{"compound": "trigonal Mo2C", "space_group": "P-3m1", "method": "PBEsol+DMFT", "electronic specific-heat coefficient γ [mJ/(mol K²)]": 3.672, "experiment": "Mo2C (α-Mo2C, orthorhombic, carbon ordered, Pbcn): Sommerfeld coefficient 6.81 mJ/(mol K²)"}
{"compound": "V4Fe5Al", "space_group": "P4/mmm", "system": "(110) surface, 4.0 Å film", "method": "PBEsol+DMFT", "electronic specific-heat coefficient γ [mJ/(mol K²)]": 51.47}